## monoclinic Mg2Sn2P3As [C2], (001) plane strained biaxially by +1.5%
r2SCAN results
lowest optical phonon at the zone centre (negative if imaginary): 84.06 cm⁻¹

## tetragonal Al2PtPd intermetallic [P4/mmm]
TM results
density of states within about 0.2 eV of the Fermi level: 0.335 states/eV per atom
mean Fermi velocity: 9.179 10⁵ m/s

## monoclinic BaAg3Sn2 intermetallic [C2/m]
r2SCAN results
field gradient Vzz (Ba): -2.47 ×10²¹ V/m²
field gradient's asymmetry (Ba): 0.15
quadrupole coupling size (Ba): 14.1 MHz
highest NQR line (Ba): 7.09 MHz

## hexagonal YScPd intermetallic [P-62m], (10-10) surface plane, t_film = 12.2 Å
r²SCAN+SOC results
work function: 2.81 eV